Calculated properties

HSE06 gives HgZn5S2Te4 (P3m1) a cell volume V of 322.5 Å³ and a number of atoms in the cell of 12.
PBEsol predicts that Pt5Si (P-1) has a unit cell volume (6 atoms) of 88.65 Å³ and a volume per atom of 14.77 Å³.
PBE predicts that Ti3B4N (R-3m) has a cell volume (hexagonal axes) of 212.2 Å³ and a number of atoms in the cell of 24.
r2SCAN+rVV10 predicts that IrCr3Zr2 (R-3m) has a conventional cell volume (hexagonal axes, 18 atoms) of 274.1 Å³.
MS-PBEl gives GaCoMn2 (F-43m) a volume of the unit cell (Z = 4) of 204.3 Å³.
LAK predicts that AlZnPd2 (P4/mmm) has a cell volume V of 59.53 Å³ and a number of formula units Z of 1.
PBE gives MgCaF4 (Cmc2_1) a volume of the conventional unit cell of 311.7 Å³, a number of formula units Z of 4 and a volume per atom of 12.99 Å³.
r²SCAN predicts that CuRb2As (Cmcm) has a cell volume of 497.8 Å³, a number of atoms in the cell of 16 and a volume per atom of 31.11 Å³.
BEEF-vdW predicts that AlPtMg (P6_3/mmc) has a unit-cell volume of 98.83 Å³ and a number of atoms in the cell of 6.
PBE predicts that Ga2PdLi2 (I4_1/amd) has a conventional cell volume of 337.2 Å³, a number of formula units Z of 4 and a volume per atom of 16.86 Å³.
PBEsol predicts that Sr2Pb4Te3Se3 (C2/m) has a cell volume V of 761.9 Å³ and a number of atoms in the cell of 24.
GFN1-xTB (tight binding) predicts that Al2B6N5P3 (P3m1) has a cell volume (Z = 1) of 155.0 Å³.